Compound; Symmetry; System; experimental value; Functional; Remark; Result
Li2SiSSe2; Cmc21; on the lattice of Li2GeSSe2; -; PBEsol; -; lowest Γ-point phonon frequency excluding acoustic modes (imaginary reported as negative) 54.26 1/cm
In4S3SeTe2; #160; at the lattice parameters of Sb4S3SeTe2; -; rVV10; -; lowest Γ-point phonon frequency excluding acoustic modes (imaginary reported as negative) -122.7 1/cm
AlSiP; R3m; -; -; r2SCAN + SOC; -; "undoped a-axis Seebeck coefficient at 900 K -290 uV/K; intrinsic Seebeck coefficient along the c axis at 900 K -192 uV/K"
Sn3Cu3S8; #166; -; -; r2SCAN; -; DOS at EF with SOC 0.26 per eV per atom
CeKRbCl6; #163; -; -; r2SCAN+rVV10 shifted to the HSE06 gap; -; "n∞ 1.67; electronic dielectric constant 2.79; n(589 nm) 1.72; long-wavelength Δn 0.015; birefringence at 589 nm 0.016; reciprocal dispersive power 14"
zirconium disulfide (ZrS2); #166; holes; -; r2SCAN + SOC; The undoped crystal's own electrons and holes change the coefficient by 10 μV/K or more up to 10¹⁸ per cm³ at 900 K, and the second set's often at heavier doping and lower temperature too. Those values hang on the gap, and on giving electrons and holes the same relaxation time. r2SCAN usually makes a gap too narrow. HSE06 gives these bands a gap of 1.62 eV; "max. power factor/τ (T = 300 K) 12 ×10¹⁰ W/(m K² s); max. power factor/τ (T = 600 K) 27 ×10¹⁰ W/(m K² s); max. power factor/τ (T = 900 K) 48 ×10¹⁰ W/(m K² s)"
AgCu2Pd4; #166; -; -; r2SCAN; -; "C_abs/V of a small sphere in water (400–700 nm) 19 μm²/μm³; C_abs/V of a small sphere in water (700–1350 nm) 4.7 μm²/μm³"
Mg4Rh7P6; Im-3m; -; -; r2SCAN; -; "average Bader charge of Mg 1.67 e; average Bader charge of Rh -0.49 e; average Bader charge of P -0.54 e"
α-lithium nitride; -; -; density = 1.2954 g/cm³ (hexagonal); r2SCAN; -; "distance to the convex hull 0.0 meV/atom; cohesive energy of the solid 2.83 eV/atom; crystallographic density Dx 1.33 g/cc"
pucherite (bismuth vanadate); -; Sn_Bi defect; -; r2SCAN with HSE06 band edges; -; spectral width of the emission at room temperature (h⁺ capture, initial q = -1) 0.56 eV
Cd4SeS3; Pmn21; Cd vacancy, site 2a at 0 0.16 0, in the growth that favours it most; -; r2SCAN+rVV10 with HSE06 band edges; further charges may be stable; E_form (EF at midgap) 2.19 eV
PtRhMn2; #139; -; -; r2SCAN; -; calculated VBM–CBM gap 0.0 eV
Ra2SbCl; #166; -; -; r2SCAN+rVV10; -; cell volume per atom 42 Å3/atom
SnIrTe4; #10; -; -; MACE-MPA-0 (machine-learned potential); doubtful: it includes the strain energy of another functional's geometry; heat of formation -0.2 eV/atom
PaRbCsBr6; #163; -; -; r2SCAN+rVV10; -; "magnitude of CQ(Rb) 11.1 MHz; position of the highest-frequency peak in the rubidium NQR spectrum 5.54 MHz; EFG tensor eigenvalue Vzz for Br 7.92 ×10²¹ V/m²; Br quadrupolar asymmetry parameter ηQ 0.52; magnitude of CQ(Br) 59.1 MHz; position of the highest-frequency peak in the bromine NQR spectrum 30.9 MHz"
NiFr2Cl5; #123; -; -; r2SCAN+U+rVV10; -; "average Bader charge of Fr 0.89 e; average Bader charge of Ni 1.17 e; average Bader charge of Cl -0.59 e"
Bi3YO6; #148; -; -; r2SCAN; -; "modulus of rigidity (G) 32.9 GPa; Young's modulus 81.9 GPa; ν 0.25; crystallographic density Dx 7.79 g/cc; bulk modulus 53.0 GPa; A^U 0.20"
AlCO4; Pm; -; -; r2SCAN+rVV10; -; heat of formation -2.0 eV/atom
RuGe4; #152; -; -; PET-OMat-S (machine-learned potential); -; lowest Γ-point phonon frequency excluding acoustic modes (imaginary reported as negative) 76.34 1/cm
Zr5GeBi2; #55; -; -; r2SCAN; -; "unscreened Drude plasma energy 1.94 eV; unscreened plasma energy (minimum over polarisation directions) 1.80 eV; position of the lowest plasmon resonance 16.75 eV; solar-weighted absorptance of an optically thick sample 47 %; T_lum (film thickness 10 nm) 26 %; bandwidth of hyperbolic dispersion 0.00 eV"
C13H24N2O; #13; -; -; r2SCAN+rVV10; -; "distance to the convex hull 58 meV/atom; cohesive energy of the solid 4.44 eV/atom; crystallographic density Dx 1.24 g/cc"
RuNiTeO6; #163; -; -; r2SCAN; -; "magnetic Curie temperature 314 K; mean-field estimate of the ordering temperature 465 K; magnon energy bandwidth 218 meV"
InZn3Pd4La2; #115; -; -; r2SCAN; -; "average Bader charge of La 1.60 e; average Bader charge of Pd -0.91 e; average Bader charge of Zn 0.07 e; average Bader charge of In 0.22 e"
CdKP; #129; -; -; r2SCAN; -; "lowest Γ-point phonon frequency excluding acoustic modes (imaginary reported as negative) 87.97 1/cm; κl,avg (300 K) 2.751 W/(m K); lattice thermal conductivity κ⊥ (normal to c) at room temperature 3.350 W/(m K); phonon thermal conductivity along the c-axis at room temperature 1.552 W/(m K); orientation-averaged phonon thermal conductivity at room temperature for isotopically pure material 2.781 W/(m K)"
La4Ge2SeS; #10; -; -; r2SCAN+rVV10; -; cell volume per atom 29 Å3/atom
PbZrY(0 0 1) surface; #129; -; -; the study of adsorption in BEEF-vdW (on RPBE's structures); -; standard deviation of the hydrogen adsorption energy over the BEEF-vdW ensemble 0.10 eV
LaB2C2; #127; conduction electrons; -; r2SCAN + SOC; The undoped crystal's own electrons and holes change the coefficient by 10 μV/K or more up to 10²¹ per cm³ at 300 K, up to 10²¹ at 600 K and up to 10²¹ at 900 K, and the second set's often at heavier doping and lower temperature too. Those values hang on the overlap, and on giving electrons and holes the same relaxation time. r2SCAN can close a real gap; "Seebeck coefficient S at T = 600 K and doping concentration 1e+18 cm⁻³ -8 uV/K; Seebeck coefficient S at T = 600 K and doping concentration 1e+19 cm⁻³ -8 uV/K; Seebeck coefficient S at T = 600 K and doping concentration 1e+20 cm⁻³ -7 uV/K; Seebeck coefficient S at T = 600 K and doping concentration 1e+21 cm⁻³ -7 uV/K"
BaSbP; #11; -; -; r2SCAN+rVV10; -; "unscreened Drude plasma energy 3.45 eV; unscreened plasma energy (minimum over polarisation directions) 0.68 eV; position of the lowest plasmon resonance 11.98 eV; localised surface plasmon Q factor (−ε1/ε2) for 633 nm light 0.33; solar-weighted absorptance of an optically thick sample 52 %"
Pd2RuSc3Ge3; #38; -; -; r2SCAN; -; "scandium 3d density of states at the Fermi energy per eV per scandium atom 0.44; ruthenium 4d density of states at the Fermi energy per eV per ruthenium atom 0.78; palladium 4d density of states at the Fermi energy per eV per palladium atom 0.33; germanium 4s density of states at the Fermi energy per eV per germanium atom 0.029; germanium 4p density of states at the Fermi energy per eV per germanium atom 0.32"
beta1-potassium hexafluorouranate(IV); -; -; -; r2SCAN+U; without LO-TO splitting; highest optical phonon frequency at Γ 455 1/cm
NiPtRu4; #65; -; -; r2SCAN; -; "DOS within ~0.2 eV of EF 0.955 states/eV per atom; Hill shear modulus 160.3 GPa; aggregate Young's modulus Y (VRH) 406.1 GPa; Poisson's ratio (Voigt–Reuss–Hill average) 0.266; speed of sound (longitudinal, polycrystalline) 6.090 km s⁻¹; isotropic aggregate VS 3.438 km s⁻¹"
Ca2BO3Cl; #14; temperature: 300 K; -; r2SCAN; -; "cubic-to-harmonic force ratio in percent at classical thermal displacements 14; Γ_4ph as a percentage of Γ_total for heat-carrying phonons 9; coherence contribution to lattice thermal conductivity in percent 10"